With GGA-PBE, we obtain for hcp Zr a volume of the conventional unit cell of 46.88 Å³ and a number of atoms in the cell of 2.
Calculations on Ir2Nb3Se10 [P-1, no. 2] with r²SCAN+rVV10 yield a volume of the conventional unit cell (Z = 1) of 331.1 Å³.